Task: estimate the r²SCAN result for Pd1 Pt9 Sb2 in P4/mmm.
Answer: width of hyperbolic range 0.00 eV and mean interband ε2 from 800 to 2500 nm 55

Q: What does r²SCAN give for Cu4 Ni5 in I4/mmm?
A: The reflectance (450 nm) is 58 %, the reflectance (550 nm) is 63 %, the reflectance (633 nm) is 67 % and the reflectance (650 nm) is 67 %.

Q: What does r²SCAN+U give for Co1 O6 Ti1 Y2 in P21/c (calculated at 300 K)?
A: The lattice thermal conductivity (a) is 4.9 W/(m K), the lattice thermal conductivity (b) is 4.8 W/(m K) and the lattice thermal conductivity (c) is 4.4 W/(m K).

Q: What does r²SCAN give for Cu1 Fe1 Ga1 Ir1 in F-43m?
A: The sizes of spin moments (with spin-orbit coupling, Fe) is 3.07 μB, the sizes of spin moments (with spin-orbit coupling, Ir) is 0.27 μB and the net spin moment (with spin-orbit coupling) is 3.19 μB per formula unit.

Task: estimate the r²SCAN result for Ti1 V4 Zr1 in I-4m2.
Answer: absorption of a small sphere in water (400 to 700 nm) 11 μm²/μm³ and absorption of a small sphere in water (700 to 1350 nm) 3.9 μm²/μm³

Task: estimate the r²SCAN+rVV10 result for Sb0.28Se0.25Ge0.24Te0.23 glass (remark: a learned potential made the glass).
Answer: density 5.42 g/cm³

Q: What does r²SCAN give for Hf1 Si2 Zr1 in P4/mmm (+2% [100] uniaxial strain)?
A: The lattice constant c is 5.363 Å, the density is 6.951 g/cm³, the mean distance to the nearest neighbour is 2.681 Å, the shortest distance from Hf to its first shell of neighbours is 2.681 Å, the longest distance from Hf to its first shell of neighbours is 2.695 Å and the mean transverse strain is -0.741 %.

Task: estimate the r²SCAN+rVV10 result for Ba2 In1 Sc1 Te5 in Cmc21.
Answer: formation energy -1.49 eV/atom

Q: What does r²SCAN+rVV10 give for Cu1 K2 Se4 Ta1 in Fddd?
A: The formation energy is -1.09 eV/atom.

Task: estimate the r²SCAN+U+rVV10 result for Br6 Ca1 Mn1 Tl2 in R-3.
Answer: quadrupole coupling size (Br) 90.5 MHz and highest NQR line (Br) 45.3 MHz

Q: What does HSE06 give for the S8 V5 (11-1) surface in C2/m (S termination above S and V, from the bulk band edges)?
A: The surface ionization energy is 6.23 eV.

Q: What does r²SCAN + SOC give for Cd2 Cu1 Ga1 Se4 in I-42m (remark: The undoped crystal's own electrons and holes change the coefficient by 10 μV/K or more up to 10¹⁸ per cm³ at 600 K and up to 10¹⁹ at 900 K, and the second set's often at heavier doping and lower temperature too. Those values, of which some even have their sign reversed, hang on the gap, and on giving electrons and holes the same relaxation time. r2SCAN usually makes a gap too narrow. HSE06 gives these bands a gap of 1.29 eV)?
A: The undoped conductivity over relaxation time (300 K) is 3.3e-05 ×10¹⁸ per Ω m s, the undoped conductivity over relaxation time (600 K) is 0.023 ×10¹⁸ per Ω m s and the undoped conductivity over relaxation time (900 K) is 0.26 ×10¹⁸ per Ω m s.

Q: What does r²SCAN+rVV10 give for Ba1 Pb1 S4 Sr2 in Imma?
A: The electrons per atom (filled shells, Ba 5p) is 6.0, the band centre from the valence band top (filled shells, Ba 5p) is -11.62 eV, the electrons per atom (filled shells, Pb 6s) is 2.0, the band centre from the valence band top (filled shells, Pb 6s) is -6.55 eV, the electrons per atom (filled shells, Pb 6p) is 1.6 and the electrons per atom (filled shells, S 3p) is 5.3.

Q: What does r²SCAN give for Al4 La3 Zn2 in C2/m?
A: The resistivity times mean free path along worst axis is 30.5 ×10⁻¹⁶ Ω m² and the spin polarisation of current is 13 %.

Q: What does r²SCAN give for Au3 Ga6 La2 in P-62m?
A: The absorption of a small sphere in water (400 to 700 nm) is 13 μm²/μm³ and the absorption of a small sphere in water (700 to 1350 nm) is 5.1 μm²/μm³.

Q: What does r²SCAN give for Fe1 Ni1 Se4 in P21/c?
A: The highest phonon frequency is 290 cm-1, the highest longitudinal phonon frequency at gamma is 288 cm-1, the mean phonon frequency is 187 cm-1, the Debye temperature of the mean phonon frequency is 360 K, the widest phonon gap is 0 cm-1 and the zero point energy is 34.9 meV/atom.